Computed values

C28H32Cl2MnN8O2 (space group P-1) by r2SCAN+rVV10 → effective density of states for holes at T = 300 K 1e+21 per cm³, ΔE to next VB (same spin) 0.46 eV, splitting between the highest spin-up and highest spin-down valence states 1.81 eV